[GGA-PBEsol] trigonal Rb2LiMnH6 (P-3m1, #164): magnetic moment per formula unit = 2.0 μB
[r²SCAN+D4] GaTeBr3Cl4 (P213): magnetic moment per formula unit = 0.00 μB
[r²SCAN+rVV10] orthorhombic Na2Co2O5 (Ccc2, #37): magnetic moment per formula unit = 0.00 μB
[optB86b-vdW] GaCl2F (P63/m): magnetic moment per formula unit = 0.00 μB
[r²SCAN] Mg2Zn2SiN4 (Pbca): magnetic moment per formula unit = 0.00 μB
[GGA-PBE] tetragonal DyBi2O4I (P4/mmm, #123) (remark: other calculations of this phase find no net moment): magnetic moment per formula unit = 5.00 μB
[r²SCAN] tetragonal Nd4ZrN5 (I4, #79) (remark: 4f moments left out): magnetic moment per formula unit = 0.00 μB
[r²SCAN] LiPdVO4 (Imma): magnetic moment per formula unit = 0.01 μB
[r²SCAN+rVV10] La3ZrSb5 (P63/mcm): magnetic moment per formula unit = 0.00 μB
[r²SCAN+rVV10] tetragonal CsK2AuO (I4/mcm, #140): magnetic moment per formula unit = 0.00 μB
[HSE06] Ba2TiRuO6 (Amm2) (remark: doubtful; another spin order may be lower): magnetic moment per formula unit = 2.0 μB
[revPBE] D022 VPt3 (I4/mmm, #139) (remark: in its own antiferromagnetic order): magnetic moment per formula unit = 0.00 μB
[r²SCAN] tetragonal LaNi2Bi2 (P4/nmm, #129): magnetic moment per formula unit = 0.00 μB
[r²SCAN+rVV10] Be4PTe2I (I-42m): magnetic moment per formula unit = 0.00 μB
[r²SCAN] Ca2MnWO6 (P21/c): magnetic moment per formula unit = 0.00 μB
[r²SCAN] tetragonal ScSnO (P4/nmm, #129): magnetic moment per formula unit = 0.00 μB